Computed values

crystal; symmetry; functional; mass density [g/cm^3]; atomisation energy per atom [eV atom⁻¹]; total density of states (TDOS) at EF [per eV per atom]
ordered Mg0.5Zn0.5Co; I4/mmm, no. 139; r2SCAN; 6.61; 3.06; 0.358